Simulation summary

formula, space group, functional, result
Au2Pd3V, Cmmm, DFT-r2SCAN, average V Bader charge 1.21 e; average Pd Bader charge -0.26 e; average Au Bader charge -0.22 e
Al3PtLa2CaGe2, Amm2, DFT-r2SCAN, average Ca Bader charge 1.35 e; average La Bader charge 1.38 e; average Pt Bader charge -3.42 e; average Al Bader charge 0.96 e; average Ge Bader charge -1.79 e
NiZrP2, P4/nmm, DFT-r2SCAN, average Zr Bader charge 1.73 e; average Ni Bader charge 0.01 e; average P Bader charge -0.87 e
La2NI2F, Ibam, r2SCAN+rVV10, average La Bader charge 1.96 e; average N Bader charge -1.66 e; average I Bader charge -0.71 e; average F Bader charge -0.84 e
BaScZn10, Pmmm, DFT-r2SCAN, average Ba Bader charge 1.10 e; average Sc Bader charge 1.53 e; average Zn Bader charge -0.26 e
ordered Pt2Sn0.5Ge0.5, C2/c, DFT-r2SCAN, average Pt Bader charge -0.49 e; average Sn Bader charge 1.03 e; average Ge Bader charge 0.92 e
BiSeI, Pnma, r2SCAN+rVV10, average Bi Bader charge 1.13 e; average Se Bader charge -0.65 e; average I Bader charge -0.48 e
Ru2SmCP, Cmcm, DFT-r2SCAN, average Sm Bader charge 1.70 e; average Ru Bader charge 0.02 e; average C Bader charge -1.12 e; average P Bader charge -0.62 e
YPtGe2, Immm, DFT-r2SCAN, average Y Bader charge 1.75 e; average Pt Bader charge -1.39 e; average Ge Bader charge -0.18 e
CuCoY2, Amm2, DFT-r2SCAN, average Y Bader charge 1.44 e; average Co Bader charge -1.52 e; average Cu Bader charge -1.37 e
WMo2Te6, P-6m2, r2SCAN+rVV10, average W Bader charge 0.73 e; average Mo Bader charge 0.68 e; average Te Bader charge -0.35 e
Pd8GaSb2, Immm, DFT-r2SCAN, average Pd Bader charge -0.24 e; average Ga Bader charge 0.67 e; average Sb Bader charge 0.62 e
Pd2LuSi2, I4/mmm, DFT-r2SCAN, average Lu Bader charge 1.75 e; average Pd Bader charge -0.85 e; average Si Bader charge -0.02 e
Fe5CaO7, P2_1/m, r2SCAN+U, average Ca Bader charge 1.57 e; average Fe Bader charge 1.60 e; average O Bader charge -1.37 e
C30H18F12N6P2RhS6, C2/m, r2SCAN+rVV10, average Rh Bader charge 1.05 e; average C Bader charge 0.16 e; average P Bader charge 4.00 e; average N Bader charge -1.26 e; average H Bader charge 0.12 e; average S Bader charge 0.26 e
Zn3MgSc5, P6_3/mcm, DFT-r2SCAN, average Sc Bader charge 1.28 e; average Zn Bader charge -2.47 e
HgCr2O7, P32, r2SCAN+rVV10, average Hg Bader charge 1.27 e; average Cr Bader charge 2.20 e; average O Bader charge -0.81 e
Zn15Nd2Ge2, R-3m, DFT-r2SCAN, average Nd Bader charge 1.42 e; average Zn Bader charge -0.14 e; average Ge Bader charge -0.37 e
Ba5Hg, C2/m, DFT-r2SCAN, average Ba Bader charge 0.37 e; average Hg Bader charge -1.86 e
CrAlO2Cl2, Pmm2, r2SCAN+U+rVV10, average Al Bader charge 2.56 e; average Cr Bader charge 1.79 e; average O Bader charge -1.47 e; average Cl Bader charge -0.70 e
Pu2ScTl3Se6, C2/m, r2SCAN+rVV10, average Tl Bader charge 0.56 e; average Sc Bader charge 1.80 e; average Pu Bader charge 1.71 e; average Se Bader charge -1.15 e
TaTlOI4, C2, r2SCAN+rVV10, average Tl Bader charge 0.61 e; average Ta Bader charge 2.34 e; average O Bader charge -1.18 e; average I Bader charge -0.44 e
Fe2Co4Ge2C, I4/mmm, DFT-r2SCAN, average Fe Bader charge 0.51 e; average Co Bader charge 0.09 e; average Ge Bader charge -0.09 e; average C Bader charge -1.21 e
C11H9AgCl4N2O2, P2_1, r2SCAN+rVV10, average Ag Bader charge 0.53 e; average C Bader charge 0.43 e; average O Bader charge -1.25 e; average N Bader charge -1.32 e; average H Bader charge 0.06 e; average Cl Bader charge -0.18 e
GaMnNb, Imma, DFT-r2SCAN, average Nb Bader charge 0.63 e; average Mn Bader charge -0.07 e; average Ga Bader charge -0.57 e
Fe2OF2, C2/c, r2SCAN+U, average Fe Bader charge 1.51 e; average O Bader charge -1.36 e; average F Bader charge -0.83 e
Na6Si2Se7, C2/c, r2SCAN+rVV10, average Na Bader charge 0.86 e; average Si Bader charge 2.24 e; average Se Bader charge -1.37 e
OsF7, P-1, r2SCAN+rVV10, average Os Bader charge 3.23 e; average F Bader charge -0.46 e
Rh5V2Ge, Pbam, DFT-r2SCAN, average V Bader charge 1.27 e; average Rh Bader charge -0.57 e; average Ge Bader charge 0.34 e
FeTi6Si2, P-62m, DFT-r2SCAN, average Ti Bader charge 1.03 e; average Fe Bader charge -2.26 e; average Si Bader charge -1.95 e
CaCu2In2, C2/m, DFT-r2SCAN, average Ca Bader charge 1.41 e; average Cu Bader charge -0.57 e; average In Bader charge -0.14 e
NbVMn4, F-43m, DFT-r2SCAN, average Nb Bader charge 0.72 e; average V Bader charge 0.77 e; average Mn Bader charge -0.37 e